Computed values

[MACE-MPA-0 (machine-learned potential)] GaTaO4 (space group Cmmm): conventional cell volume (Z = 2) = 135.8 Å³
[r2SCAN+rVV10] C8H7ClO2Ru (space group P-1): conventional cell volume (Z = 2) = 431.8 Å³
[WC] ordered Ba0.5Sr0.5Zn2 (space group P6/mmm): conventional cell volume = 144.0 Å³, number of atoms in the cell = 6, volume per atom = 24.00 Å³
[PET-MAD-S 1.6 (machine-learned potential)] Hf2IrPtCu2Al2 (space group Pmmm): conventional cell volume = 125.2 Å³, number of atoms in the cell = 8
[rVV10] CuAu-type NbIr: conventional cell volume = 33.02 Å³, number of formula units Z = 1, volume per atom = 16.51 Å³
[r2SCAN+U] FeSO4 (space group P4_2/mmc): conventional cell volume (Z = 2) = 241.2 Å³
[r²SCAN] B2 MgAg: conventional cell volume (2 atoms) = 36.09 Å³
[MACE-MPA-0 (machine-learned potential)] La3YNi14 (space group R3m): conventional cell volume (hexagonal axes) = 803.0 Å³, number of atoms in the cell = 54, volume per atom = 14.87 Å³